{"formula": "Ti6CuZn", "sg": "P4/mmm", "case": "neutral titanium vacancy (next to 2 Cu, 8 Ti and 2 Zn), supercell size: 32 atoms", "xc": "DFT-PBEsol", "remark": "doubtful: the average over energy may be far from the value at the Fermi level itself, and can even change the other way", "average DOS within approximately ±0.4 eV of the Fermi level [states/eV per atom]": 1.373}
{"formula": "Sr2Cu3S5", "sg": "Immm", "xc": "DFT (LDA)", "average DOS within approximately ±0.4 eV of the Fermi level [states/eV per atom]": 0.435}
{"formula": "Zr3RhNiAuZn3", "sg": "P3", "case": "neutral antisite gold on the zinc sublattice, supercell size: 27 atoms", "xc": "HISS", "average DOS within approximately ±0.4 eV of the Fermi level [states/eV per atom]": 0.516}
{"formula": "URe2", "sg": "Cmcm", "case": "+2% biaxial strain in the (001) plane", "xc": "DFT-HSE06", "average DOS within approximately ±0.4 eV of the Fermi level [states/eV per atom]": 0.925}